When Ba₄GeO₃ (P2₁/m) is calculated with r2SCAN meta-GGA, the volume of the unit cell is 391.0 Å³, the number of atoms in the cell is 16 and the volume per atom is 24.44 Å³.

When IrRh₂Ni₂Al₅ (P4/mmm) is calculated with GGA-PBEsol, the volume of the unit cell is 126.6 Å³ and the number of atoms in the cell is 10.

When A15 Ta₃Sb is calculated with r2SCAN meta-GGA, the volume of the unit cell (8 atoms) is 146.3 Å³.

When Na₃MnRh₃S₈ (R3̄m) is calculated with r2SCAN meta-GGA, the volume of the unit cell (hexagonal axes, 45 atoms) is 841.5 Å³.

When IrCuAl₂ (Cmme) is calculated with vdW-DF3-opt1, the volume of the unit cell is 212.9 Å³ and the number of atoms in the cell is 16.

When TiCu (Pmma) is calculated with GGA-PBEsol, the volume of the unit cell (4 atoms) is 54.66 Å³.

When TiNb₄Zn (P4/mmm) is calculated with r2SCAN meta-GGA, the volume of the unit cell (6 atoms) is 103.3 Å³.

We ran MS1 on KZn₄As₃ (P4/mmm) and found that its volume of the unit cell is 176.5 Å³ and its number of atoms in the cell is 8.

When Mg₂CdZnS₄ (P3m1) is calculated with GGA-PBEsol, the volume of the unit cell is 355.6 Å³ and the number of formula units Z is 2.

When HfTa₂As₂Se (P6̄m2) is calculated with r2SCAN meta-GGA, the volume of the unit cell (Z = 1) is 108.6 Å³.

We ran r2SCAN meta-GGA on MgHfNi₂ (P4/mmm) and found that its volume of the unit cell is 58.79 Å³ and its number of formula units Z is 1.

We ran r2SCAN+D4 on cubanite (CuFe₂S₃) and found that its volume of the unit cell (24 atoms) is 434.2 Å³.